DFT results

HfNi2Ga (Fm-3m); DFT-r2SCAN; unit cell volume: 218.6 Å³; number of formula units Z: 4
AlGa2As3 (Imm2); DFT-PBE; unit cell volume: 283.7 Å³; number of atoms in the cell: 12
Sc3Sn4B (P1); DFT-r2SCAN; cell volume V: 1346 Å³; number of formula units Z: 8
SnPF (P6̄m2); DFT-PBEsol; unit cell volume (3 atoms): 47.92 Å³
GeSiO₄ (C2/m); DFT-PBEsol; unit-cell volume: 414.7 Å³; number of formula units Z: 8
Co-Ni-Ga-Hg compound CoNiGaHg (Pmmm); DFT-PBEsol; unit cell volume (4 atoms): 53.12 Å³
Ca2CoPtN (P4/mmm); DFT-PBEsol; volume of the conventional unit cell (5 atoms): 83.95 Å³
cesium samarium zinc telluride (CsSmZnTe₃) (Cmcm); DFT-r2SCAN; conventional cell volume (Z = 4): 909.1 Å³; volume per atom: 37.88 Å³
BaH₂B₂O₅ (Cm); DFT-PBE; volume of the conventional unit cell: 225.2 Å³; number of atoms in the cell: 20
hafnium cobalt phosphide (HfCo₅P₂) (Immm); DFT-r2SCAN; cell volume (16 atoms): 186.1 Å³
Co-Ir-Ga compound Co₂Ir₆Ga (P4₂/mnm); DFT-r2SCAN; unit cell volume (Z = 2): 245.2 Å³
barium strontium zirconium oxide (BaSrZr₂O₆) (Pmm2); DFT-PBE; cell volume V: 148.9 Å³; number of formula units Z: 1; volume per atom: 14.89 Å³